First-principles data

Within r²SCAN, tetragonal Ga4IrRu2 (I4/mmm, no. 139) is found to have a shear modulus of 98.3 GPa, a Young's modulus of 252 GPa, a Poisson's coefficient ν of 0.28, a mass density of 10.7 g/cm³, a bulk modulus of 195 GPa and an A_U of 0.02. tetragonal ZnAuLaGe2 (I-4m2, no. 119) was studied in r²SCAN, where its real part of the dielectric function at 633 nm equals 2.6 and its imaginary part of the relative permittivity at 633 nm equals 21. cubic IrNb3 (Pm-3n, no. 223) was studied in r2SCAN0, where its θ_Debye equals 428 K. As measured, it has a Debye temperature of 377 K (A15). Within r²SCAN, rhombohedral NpLaLi2O6 (R-3, no. 148) is found to have a magnitude of C_Q(La) of 91.0 MHz, a frequency of the uppermost La NQR line of 19.5 MHz, a principal EFG component V_zz at the Np site of 10.2 ×10²¹ V/m², a η_Q(Np) of 0.00, a principal EFG component V_zz at the O site of 3.17 ×10²¹ V/m² and a η_Q(O) of 0.35. cubic TaTl3Se4 (I-43m, no. 217) was studied in r2SCAN+rVV10, where its formation enthalpy equals -0.68 eV atom⁻¹. ZrCo6Si6 (P6/mmm) was studied in r²SCAN, where its atomic volume equals 11.8 Å^3/atom. orthorhombic CdSrK2Sb2 (Pmc2_1, no. 26) was studied in r2SCAN+rVV10, where its shear modulus equals 16.3 GPa, its Young's modulus equals 40.7 GPa, its Poisson's coefficient ν equals 0.25, its mass density equals 4.36 g/cm³, its bulk modulus equals 26.9 GPa and its A_U equals 0.22. Pt2B (Fddd) was studied in r²SCAN, where its plasma energy equals 5.58 eV, its RMS Fermi velocity equals 7.57 ×10⁵ m/s, its figure of merit ρ_0λ equals 13.1 ×10⁻¹⁶ Ω m², its lowest plasma frequency ω_p equals 5.42 eV, its Drude plasma energy (maximum over directions) equals 5.87 eV and its product of bulk resistivity and mean free path (ρ_0λ) along the optimal axis equals 13.0 ×10⁻¹⁶ Ω m². The (1 0 0) facet of perovskite SnCaO3 (5.7 Å thick film) was studied in r²SCAN, where its surface energy γ equals 1.33 J/m2. SrAuScS3 (P21/m) (at 300 K) was studied in r²SCAN (remark: metallic, and in good metals electrons carry most of the heat; the lattice part leaves out scattering by electrons, so may be too high), where its phonon thermal conductivity along the a axis equals 1.1 W/(m K), its κ_ph ∥ b equals 4.2 W/(m K) and its c-axis lattice thermal conductivity equals 0.90 W/(m K). Hf3Ag5 (P4/mmm) was studied in r²SCAN, where its real part of the dielectric function at 633 nm equals -6.6 and its imaginary part of the relative permittivity at 633 nm equals 26. A 2D slab of triclinic Bi2ZnF12 (P-1, no. 2) (thickness 1 layer) was studied in r2SCAN+D3(BJ), where its cleavage energy E_cl equals 0.28 J/m2. Within HSE06, PbTe (Pnma) (on the lattice of TiTe) is found to have a density of states N(E) averaged over approximately E_F ± 0.4 eV of 0.280 states/eV per atom. rhombohedral PdIr2Fe (R-3m, no. 166) was studied in r²SCAN, where its Fe local moment equals 3.02 μ_B, its Ir local moment equals 0.12 μ_B and its Pd local moment equals -0.13 μ_B. The germanium-nitrogen pair (Ge_In–N_O) in bixbyite In2O3 was studied in r²SCAN (remark: the host may rearrange around Ge_In–N_O(+5); Ge_In–N_O(+5) may not be converged), where its ε(3+/5+) − E_v equals -0.35 eV. orthorhombic SiS2 (Ibam, no. 72) (300 K) was studied in r2SCAN+rVV10, where its lattice thermal conductivity equals 13 W/(m K), its k_L (no isotope scattering) equals 13 W/(m K), its lattice thermal conductivity of a polycrystal with 100 nm grains equals 9.4 W/(m K), its lattice thermal diffusivity equals 9.2 mm²/s, its isochoric heat capacity per unit volume equals 1.38 MJ/(m³ K) and its specific-heat-weighted anharmonic phonon linewidth in percent of frequency equals 1.8.